First-principles data

| compound | symmetry | theory | result |
|---|---|---|---|
| C3H3N3Cl4 | C2, #5 | PET-MAD, harmonic (on a structure that the potential relaxed and DFT didn't) | ratio of the lowest phonon gap's upper edge to its lower (1 if there is no gap) by a learned potential 1.22; zero-point energy by a learned potential 148.9 meV per atom; vibrational entropy at 298 K by a learned potential 260 J/(mol K); harmonic heat capacity at 298 K by a learned potential 176 J/(mol K) |
| Cd3SnAs2Te2 | Pmc21, #26 | a learned potential, harmonic, on a structure that the potential relaxed and DFT didn't | ratio of the lowest phonon gap's upper edge to its lower (1 if there is no gap) by a learned potential 1; zero-point energy by a learned potential 22.8 meV per atom; vibrational entropy at 298 K by a learned potential 348.8 J/(mol K) |